DFT results

Ni$_2$Fe$_3$ (#123) / GGA-PBEsol / unit cell volume (10 atoms) 108.1 Å³
Pb$_2$Sn$_2$S$_3$Se (#8) / GGA-PBEsol / cell volume 404.7 Å³ / number of formula units Z 2 / volume per atom 25.30 Å³
LiYBaS$_3$ (#11) / GGA-PBEsol / unit-cell volume 287.2 Å³ / number of formula units Z 2
BaCoPtP2 (I-4m2) / r2SCAN+rVV10 / cell volume (Z = 2) 193.6 Å³ / volume per atom 19.36 Å³
Al$_2$Ir (#123) / DFT-LDA / volume of the unit cell 49.87 Å³ / number of atoms in the cell 3
MgAgCaSi$_2$ (#119) / HSE / conventional cell volume (10 atoms) 199.6 Å³
GaCuS$_2$ (#123) / r²SCAN / unit cell volume 63.08 Å³ / number of formula units Z 1 / volume per atom 15.77 Å³
β-Cu$_2$BaS$_2$ / r2SCAN+rVV10 / volume of the conventional unit cell (Z = 2) 187.9 Å³